Calculated properties

formula, symmetry, case, method, volume occupied by a single inserted Si atom [Å³], change in total cell magnetisation on addition of one silicon atom [Bohr magnetons]
Sr4Ti3O10, I4/mmm, interstitial Si, r2SCAN, 27.4, 0.77